Simulation summary

formula	symmetry	case	functional	result
Hf3Zr6N	Cmc21	(331) surface	r2SCAN	E_surf 1.9 J m⁻²
monoclinic TiTa₂Te₆	C2/m, monoclinic	-	r²SCAN+rVV10	g(EF) 0.61 per eV per atom
rhombohedral Rb₄Sm₃PuS₈	R3̄m, rhombohedral	-	r²SCAN+rVV10	total magnetization excluding 4f moments 5 μB per formula unit; magnetization μ₀M without 4f moments 0.13 T
CaO2	C2/c	S on O's site	r²SCAN with HSE06 band edges	transition level ε(1+/0) measured from the VBM 1.76 eV; transition level ε(1+/0) measured down from the CBM 3.54 eV
trigonal InB₃N₃As	P3m1, trigonal	-	r2SCAN	wavenumber of the lowest-lying optical phonon at the Brillouin zone centre (negative if imaginary) 14.39 1/cm
rhombohedral YSbSe₃	R3m, rhombohedral	-	rev-vdW-DF2	barrier height for layer gliding 2.76 meV/Å²
orthorhombic Li₃Ba₃Lu₂BiO₉	C222₁, orthorhombic	-	r2SCAN	crystallographic density Dx 7.17 g/cm³; energy relative to competing phases 37 meV per atom; energy of cohesion 5.33 eV per atom
orthorhombic MnPt₅	Cmmm, orthorhombic	-	PBEsol	a 3.879 Å; b-axis length 11.68 Å; length of lattice vector c 3.894 Å; crystallographic density Dx 19.40 g/cm³; average nearest-neighbor distance 2.713 Å; minimum atomic pair distance r_min 2.697 Å